Computed values

crystal  symmetry  method  result
rhombohedral barium titanium oxide  -  SevenNet-0+D3(BJ) (machine-learned potential)  unit cell volume (hexagonal axes) 196.9 Å³; number of formula units Z 3
Cu2Ga2Se3S  C2  DFT (r2SCAN)  unit cell volume 335.4 Å³; number of formula units Z 2
rock-salt germanium carbide  Fm-3m  PBEsol+D3(BJ)  unit cell volume (Z = 4) 80.11 Å³; volume per atom 10.01 Å³
calcium trisulfide  Aea2  r2SCAN+D3(BJ)-ATM  unit cell volume (16 atoms) 350.6 Å³; volume per atom 21.91 Å³